DFT-r2SCAN gives Ti₄IrZn₃ (P4/mmm, tetragonal) a G of 52.4 GPa, a modulus of elasticity of 140 GPa, a Poisson ratio of 0.34, a mass density of 7.95 g/cm^3, an inverse volume compressibility of 144 GPa and a universal anisotropy index (5G_V/GR + KV/KR − 6) of 2.5.
DFT-r2SCAN gives VWMoCr (F4̄3m, cubic) an unscreened Drude plasma energy of 5.83 eV, a position of the lowest plasmon resonance of 10.88 eV, a solar absorptivity of the opaque material of 38 %, a visible light transmission (VLT) through a 10 nm film of 14 % and a mean interband ε″ (800–2500 nm) of 35.